Computed values

Calculations on Sn4CuAu2 (space group R-3m) with PBEsol yield a cell volume (hexagonal axes) of 468.3 Å³ and a number of atoms in the cell of 21.

Calculations on SiSe (space group P-1) with r²SCAN+rVV10 yield a unit cell volume of 1895 Å³, a number of atoms in the cell of 80 and a volume per atom of 23.69 Å³.

Calculations on HgPb4Se2Te3 (space group R3m) with r²SCAN yield a unit-cell volume (hexagonal axes) of 951.2 Å³ and a number of atoms in the cell of 30.

Calculations on NiPtFe2 (space group P2/m) with PBE yield a unit cell volume (4 atoms) of 51.09 Å³.